Simulation summary

Q: What does PBEsol give for MnFePdPt in Pmm2 (remark: not the ground state)?
A: The net moment is 7.27 μB/formula unit.

Q: What does r²SCAN+rVV10 give for ThZr2Te6 in R-3?
A: The net moment is 0.00 μB/formula unit.

Q: What does r²SCAN give for Mo2TcC3 in P-62m?
A: The net moment is 0.00 μB/formula unit.

Q: What does r²SCAN+rVV10 give for ScZrTe4 in P2/m?
A: The net moment is 0.00 μB/formula unit.

Task: estimate the PBEsol result for LaCoBi2 in P4/nmm (remark: another spin order may be lower).
Answer: net moment 0.97 μB/formula unit

Task: estimate the HSE06 result for Fe3Ir2PdNi6 in Pmm2 (remark: another spin order may be lower).
Answer: net moment 16.57 μB/formula unit

Q: What does r²SCAN give for Co2N in Pnnm?
A: The net moment is 0.00 μB/formula unit.

Task: estimate the r²SCAN+rVV10 result for Na2CdSnSe4 in I-42m.
Answer: net moment 0.00 μB/formula unit

Task: estimate the HSE06 result for Mg3ZnS4 in P-43m.
Answer: net moment 0.00 μB/formula unit

Q: What does r²SCAN give for LiMgAl2 in I4/mmm?
A: The net moment is 0.00 μB/formula unit.

Q: What does r²SCAN give for TmCu2Ge2 in I4/mmm (remark: 4f moments left out)?
A: The net moment is 0.00 μB/formula unit.

Task: estimate the r²SCAN+rVV10 result for Cs2MnPo2S6 in P6_3/mcm.
Answer: net moment 5.00 μB/formula unit